First-principles data

DFT-r2SCAN run on LiSc3Pu3S8 in R-3m finished: magnetic moment = 0.00 μB per formula unit
DFT-r2SCAN run on tetragonal CoNiGa2 in P4/mmm finished: magnetic moment = 0.86 μB/formula unit
r2SCAN+U run on triclinic LiCoP2O7 in P1 finished: net magnetic moment = 0.00 μB per formula unit
DFT-HSE06 run on tetragonal Co3Ni5 in I-4m2 (remark: another spin order may be lower) finished: net moment = 9.85 μB/formula unit
r2SCAN+rVV10 run on hexagonal FeGe in P6/mmm (remark: in its own antiferromagnetic order) finished: total magnetic moment = 0.00 μB per formula unit
DFT-r2SCAN run on BaPbSi3O9 in P-6c2 finished: total magnetic moment per formula unit = 0.00 μB
r2SCAN+U run on LaTi(BO3)2 in P-1 (remark: the magnetic order is undecided) finished: total magnetization = 1.0 μB per formula unit
PBE+U run on tetragonal Li2FeCuO4 in I-4m2 (remark: other calculations of this phase find no net moment) finished: total magnetic moment per formula unit = 5.34 μ_B
r2SCAN+rVV10 run on tetragonal Li7F in P4/nmm finished: magnetic moment = 0.00 μB per formula unit
DFT-r2SCAN run on TiCo4Pt in F-43m finished: total magnetization = 6.4 μB per formula unit
PBEsol+SOC run on MnFe2Co3 in P4/mmm finished: net magnetic moment = 13.72 μB/formula unit
DFT-r2SCAN run on tetragonal GdNpTe4 in P4mm (remark: the magnetic order is undecided) finished: net magnetic moment = 10.97 μB/formula unit
DFT-r2SCAN run on trigonal Ba3O2Cl in P-3m1 finished: total magnetization = 0.00 μB per formula unit
r2SCAN+rVV10 run on UB2O6 in C2/c finished: magnetic moment per formula unit = 0.00 μB
DFT-PBEsol run on Ba4Zr4Al14Te in P2/m finished: total spin moment = 0.00 μB/formula unit
PBEsol+SOC run on Fe2Ni3Au in P4/mmm (remark: another spin order may be lower) finished: total magnetic moment per formula unit = 7.05 μ_B
DFT-HSE06 run on Be2AlPN4 in Pmn21 finished: magnetic moment per formula unit = 0.00 μB
rMS-RPBEl run on rhombohedral CoZrO3 in R-3 (remark: another spin order may be lower) finished: net magnetic moment = 3.0 μB per formula unit
DFT-r2SCAN run on monoclinic Ag10CdSb in C2/m finished: total spin moment = 0.00 μB/formula unit
DFT-PBEsol run on ZrMnGe in P-62m finished: magnetic moment = 2.32 μB per formula unit
DFT-r2SCAN run on Sr2Mg2SiN4 in P-1 finished: total magnetic moment per formula unit = 0.00 μB
r2SCAN+rVV10 run on YbPt in Pm-3m finished: total spin moment = 0.4 μB/formula unit
BEEF-vdW run on tetragonal FePb2 in P4_2/mnm (remark: not the ground state) finished: magnetic moment = 1.61 μB/formula unit
r2SCAN+U run on Cu2NiO4 in C2/c finished: total magnetic moment = 0.00 μB/formula unit